{"formula": "tetragonal Ba₂AgIrO₆", "sg": "No. 87", "xc": "DFT-r2SCAN", "unit cell volume (20 atoms) [Å³]": 289.0, "volume per atom [Å³]": 14.45}
{"formula": "orthorhombic PbTiTe₃", "sg": "No. 38", "xc": "DFT (LDA)", "volume of the conventional unit cell [Å³]": 309.1, "number of formula units Z": 2, "volume per atom [Å³]": 30.91}
{"formula": "tetragonal FeCo₂", "sg": "No. 139", "xc": "DFT-r2SCAN", "unit cell volume [Å³]": 67.50, "number of atoms in the cell": 6}
{"formula": "rock-salt YbSe", "sg": "Fm-3m", "xc": "r2SCAN+rVV10", "unit cell volume [Å³]": 193.4, "number of formula units Z": 4, "volume per atom [Å³]": 24.18}
{"formula": "orthorhombic K₂ZnSe₂", "sg": "No. 72", "xc": "TM", "unit cell volume (Z = 4) [Å³]": 570.2}
{"formula": "trigonal Cd₃ZnS₄", "sg": "No. 156", "xc": "Stillinger-Weber (force field)", "unit cell volume [Å³]": 187.4, "number of atoms in the cell": 8}
{"formula": "cubic LiFe₂Si", "sg": "No. 225", "xc": "DFT-HSE06", "remark": "doubtful", "cell volume V (Z = 4) [Å³]": 199.7}
{"formula": "ZnGeAs2", "sg": "Pna21", "xc": "DFT-PBEsol", "unit cell volume (Z = 4) [Å³]": 357.6}
{"formula": "trigonal InSi₆", "sg": "No. 164", "xc": "DFT-r2SCAN", "unit cell volume [Å³]": 1490, "number of atoms in the cell": 70}
{"formula": "monoclinic Na₂SnGeP₂", "sg": "No. 6", "xc": "r2SCAN+rVV10", "volume of the unit cell [Å³]": 139.7, "number of atoms in the cell": 6}
{"formula": "monoclinic As₂SSe₂", "sg": "No. 12", "xc": "DFT (LDA)", "cell volume V [Å³]": 427.6, "number of atoms in the cell": 20}
{"formula": "monoclinic Zr₈Hg₅C₆", "sg": "No. 10", "xc": "DFT-r2SCAN", "unit cell volume [Å³]": 331.4, "number of formula units Z": 1}
{"formula": "PrMo2Si2C", "sg": "P4/mmm", "xc": "DFT-r2SCAN", "volume of the conventional unit cell (6 atoms) [Å³]": 97.02}
{"formula": "Y2Cu5Bi", "sg": "Pmm2", "xc": "DFT-r2SCAN", "unit cell volume [Å³]": 145.9, "number of atoms in the cell": 8}
{"formula": "tetragonal RbLi₂PS₄", "sg": "No. 121", "xc": "r2SCAN+rVV10", "volume of the unit cell (Z = 2) [Å³]": 353.3, "volume per atom [Å³]": 22.08}
{"formula": "monoclinic LiTaNb₂O₈", "sg": "No. 8", "xc": "DFT-r2SCAN", "unit-cell volume (Z = 2) [Å³]": 319.8}
{"formula": "rhombohedral Hf₂MnNi₃", "sg": "No. 166", "xc": "DFT-r2SCAN", "unit cell volume (hexagonal axes, 18 atoms) [Å³]": 252.6, "volume per atom [Å³]": 14.03}
{"formula": "tetragonal TiNbV", "sg": "No. 129", "xc": "DFT-PBEsol", "unit-cell volume (Z = 2) [Å³]": 94.04}
{"formula": "cubic Ti₇Nb", "sg": "No. 229", "xc": "DFT-PBE", "unit cell volume [Å³]": 275.2, "number of atoms in the cell": 16}
{"formula": "tetragonal potassium hexafluorogallate", "sg": "No. 87", "xc": "DFT-r2SCAN", "unit cell volume [Å³]": 321.1, "number of formula units Z": 2}
{"formula": "Cs2PbLa2S5", "sg": "R3m", "xc": "r2SCAN+rVV10", "cell volume (hexagonal axes) [Å³]": 1874, "number of atoms in the cell": 60}
{"formula": "trigonal MoRuIrO₆", "sg": "No. 156", "xc": "DFT-r2SCAN", "unit cell volume [Å³]": 87.70, "number of atoms in the cell": 9}
{"formula": "Li2LaGaSe4", "sg": "I-42m", "xc": "DFT-HSE06", "unit cell volume (16 atoms) [Å³]": 365.8}
{"formula": "rhombohedral Ga₃Se₃S", "sg": "No. 166", "xc": "TM", "unit cell volume (hexagonal axes) [Å³]": 891.3, "number of atoms in the cell": 42, "volume per atom [Å³]": 21.22}